DFT results

Crystal; Space group; Theory; Result
tetragonal ZrPd9Ga2; P4/mmm; r2SCAN meta-GGA; "mean Bader basin volume (Zr) 12.2 Å³; mean Bader basin volume (Pd) 16.1 Å³; mean Bader basin volume (Ga) 12.2 Å³"
orthorhombic Zr3NiAs2; Pnma; r2SCAN meta-GGA; "states at the Fermi level per eV per atom of its element (Zr 4d) 0.76; states at the Fermi level per eV per atom of its element (Ni 3d) 0.52; states at the Fermi level per eV per atom of its element (As 4s) 0.009; states at the Fermi level per eV per atom of its element (As 4p) 0.078"